Within DFT (r2SCAN), the (001) facet of Zr2Y2N3 (C2/m) is found to have a specific surface energy of 1.8 J m-2.

Within DFT (r2SCAN), the (011) surface of Mg6In5Sn (Immm) (ending in half a plane of Sn over Mg) is found to have a specific surface energy of 0.7 J m-2.

Within DFT (r2SCAN), the (100) facet of Co16Ta6Si7 G phase (terminated by half a plane of Si, with Ta beneath) is found to have a specific surface energy of 3.0 J m-2.

Within r2SCAN+rVV10, the (110) surface of CsW2O6 (Fd-3m) is found to have a specific surface energy of 0.8 J m-2.

Within DFT (r2SCAN), the (001) facet of Os5Fe11 (P4/mmm) is found to have a specific surface energy of 3.1 J m-2.

Within DFT (r2SCAN), the (100) surface of AlCrP2O2N4 (P-1) is found to have a specific surface energy of 0.9 J m-2.

The (114) facet of ZnNiYSi2 (I-4m2) (spin polarization neglected) was studied in DFT (r2SCAN), where its specific surface energy equals 1.6 J m-2.

Within DFT (r2SCAN), the (041) facet of In2RhCa (Cmcm) is found to have a specific surface energy of 0.9 J m-2.